Calculated properties

| Crystal | Space group | experiment | Theory | Result |
|---|---|---|---|---|
| Y6Al2C | Fm-3m | - | DFT-r2SCAN | energy above the convex hull 30 meV/atom; cohesive energy 4.77 eV per atom; D(EF) 0.76 per eV per atom; γ_bare 16.11 mJ/(mol K²); D_calc 4.35 g cm⁻³ |
| SrCd11 | I4_1/amd | density 7.91 g/cm³ (BaCd11 type, X-ray density, X-ray powder diffraction) | DFT-r2SCAN | energy above the convex hull 0.0 meV/atom; cohesive energy 1.30 eV per atom; D(EF) 0.22 per eV per atom; γ_bare 6.2 mJ/(mol K²); D_calc 7.94 g cm⁻³ |
| BaY2Mg3 | P4/mmm | - | DFT-r2SCAN | energy above the convex hull 35 meV/atom; cohesive energy 2.63 eV per atom; D(EF) 1.01 per eV per atom; γ_bare 14.22 mJ/(mol K²); D_calc 3.39 g cm⁻³ |
| CaY5N6 | C2/m | - | DFT-r2SCAN | energy above the convex hull 52 meV/atom; cohesive energy 6.01 eV per atom; D(EF) 0.52 per eV per atom; γ_bare 14.6 mJ/(mol K²); D_calc 5.33 g cm⁻³ |
| Sc6Al2ON | Fm-3m | - | DFT-r2SCAN | energy above the convex hull 0.0 meV/atom; cohesive energy 5.29 eV per atom; D(EF) 0.55 per eV per atom; γ_bare 13.1 mJ/(mol K²); D_calc 3.48 g cm⁻³ |
| La4Mg3Rh2 | P2/m | - | DFT-r2SCAN | energy above the convex hull 17 meV/atom; cohesive energy 3.97 eV per atom; D(EF) 0.63 per eV per atom; γ_bare 13.41 mJ/(mol K²); D_calc 5.51 g cm⁻³ |
| NiPd6Zn2 | Fmmm | - | DFT-r2SCAN | energy above the convex hull 19 meV/atom; cohesive energy 3.89 eV per atom; D(EF) 0.45 per eV per atom; γ_bare 9.54 mJ/(mol K²); D_calc 10.84 g cm⁻³ |
| Sr2PdPtBi4 | Amm2 | - | r²SCAN+rVV10 | energy above the convex hull 57 meV/atom; cohesive energy 3.71 eV per atom; D(EF) 0.35 per eV per atom; γ_bare 6.48 mJ/(mol K²); D_calc 9.31 g cm⁻³; formation energy E_f calculated with spin–orbit coupling (SOC) -0.585 eV per atom |